Calculated properties

DFT-LDA gives UNiSb (P63/mmc) (remark: doubtful: this method may have relaxed the cell to another structure than the given one) a unit-cell volume (6 atoms) of 105.8 Å³ and a volume per atom of 17.63 Å³.
r²SCAN+rVV10 predicts that NaOH (P21/m) has a unit-cell volume of 58.20 Å³ and a number of atoms in the cell of 6.
GGA-PBEsol gives Ge₃Si₅ (P3m1, trigonal) a unit-cell volume (8 atoms) of 168.6 Å³.
r²SCAN gives KScIn₂Br₆ (R3, rhombohedral) a unit-cell volume (hexagonal axes) of 1073 Å³, a number of formula units Z of 3 and a volume per atom of 35.76 Å³.
SevenNet-l3i5 (machine-learned potential) gives LaAlCN2O2 (P3m1) a unit-cell volume of 92.47 Å³ and a number of atoms in the cell of 7.
r²SCAN gives Y₃Mg₃PtSi₂ (P6̄2m, hexagonal) a unit-cell volume (9 atoms) of 192.4 Å³.
r²SCAN predicts that InGaAl₂Sb₄ (P4̄m2, tetragonal) has a unit-cell volume of 245.7 Å³, a number of formula units Z of 1 and a volume per atom of 30.71 Å³.
rev-vdW-DF2 gives SnGeS₂ (Pmn2₁, orthorhombic) a unit-cell volume of 181.3 Å³ and a number of formula units Z of 2.
r²SCAN+rVV10 predicts that Cs₂NaGeSb₂ (Ibam, orthorhombic) has a unit-cell volume (24 atoms) of 891.4 Å³ and a volume per atom of 37.14 Å³.
r²SCAN predicts that MnPtSb (F-43m) has a unit-cell volume (Z = 4) of 239.8 Å³ and a volume per atom of 19.98 Å³.
GGA-PBEsol predicts that LuBiO₂ (R3̄m, rhombohedral) has a unit-cell volume (hexagonal axes, Z = 3) of 208.0 Å³.
DFT-LDA predicts that Y2GeI2 (C2/m) has a unit-cell volume (10 atoms) of 303.1 Å³ and a volume per atom of 30.31 Å³.
GGA-PBEsol predicts that Nb₃Se₄ (P6₃/m, hexagonal) has a unit-cell volume (14 atoms) of 296.4 Å³.
r²SCAN+rVV10 gives NaScAg₂Cl₆ (R3, rhombohedral) a unit-cell volume (hexagonal axes, 30 atoms) of 699.7 Å³.
r²SCAN+rVV10 gives Ba₃PtS₅ (P6₃/mcm, hexagonal) a unit-cell volume (18 atoms) of 458.5 Å³.
r²SCAN predicts that Sr2CaMoO6 (P21/c) has a unit-cell volume of 275.8 Å³ and a number of atoms in the cell of 20.
r²SCAN+rVV10 predicts that Ba₂CuUS₅ (Cmc2₁, orthorhombic) has a unit-cell volume of 912.6 Å³ and a number of formula units Z of 4.
MACE-MPA-0 (machine-learned potential) predicts that cubic BaPbO3 (Pm-3m) has a unit-cell volume of 82.39 Å³, a number of formula units Z of 1 and a volume per atom of 16.48 Å³.
PET-OMAD-S (machine-learned potential) gives Cd₈Se₃Te₅ (P3m1, trigonal) a unit-cell volume of 510.5 Å³, a number of formula units Z of 1 and a volume per atom of 31.91 Å³.
PET-MAD-S 1.6 (machine-learned potential) gives AuPt₃ (Pmmm, orthorhombic) a unit-cell volume of 63.66 Å³ and a number of formula units Z of 1.
HSE gives ZnSe (P4₂/mnm, tetragonal) a unit-cell volume (8 atoms) of 195.0 Å³ and a volume per atom of 24.37 Å³.
PBE+U predicts that Gd4Fe3B6 (R-3m) has a unit-cell volume (hexagonal axes) of 549.5 Å³ and a number of atoms in the cell of 39.
GGA-PBEsol gives NbCu₃ (P4/mmm, tetragonal) a unit-cell volume (Z = 1) of 51.66 Å³.
HSE predicts that NaAuSeS (Cm) has a unit-cell volume of 199.3 Å³ and a number of atoms in the cell of 8.
r²SCAN gives Pt₄AuSe₈ (F4̄3m, cubic) a unit-cell volume of 1198 Å³ and a number of formula units Z of 4.
r²SCAN+rVV10 gives MgZnBe₂Se₄ (I4̄, tetragonal) a unit-cell volume of 325.6 Å³ and a number of formula units Z of 2.
r²SCAN predicts that Sn₂PbCdTe₄ (Cmmm, orthorhombic) has a unit-cell volume (Z = 2) of 508.4 Å³ and a volume per atom of 31.77 Å³.
WC predicts that GaAsTe₂ (R3̄m, rhombohedral) has a unit-cell volume (hexagonal axes, Z = 3) of 313.6 Å³ and a volume per atom of 26.13 Å³.
r²SCAN+rVV10 gives Rb₅Ti₂₄Cl₂₉ (C2/m, monoclinic) a unit-cell volume of 2531 Å³, a number of formula units Z of 2 and a volume per atom of 21.82 Å³.
r²SCAN+rVV10 gives Ga2C4As2N2H16Se7 (C2/c) a unit-cell volume (132 atoms) of 1886 Å³.
r²SCAN gives KLiZnS2 (I-4m2) a unit-cell volume of 205.1 Å³, a number of atoms in the cell of 10 and a volume per atom of 20.51 Å³.
PET-OMat-S (machine-learned potential) predicts that V₂Mn₂C₃ (C2/m, monoclinic) has a unit-cell volume (14 atoms) of 137.5 Å³ and a volume per atom of 9.821 Å³.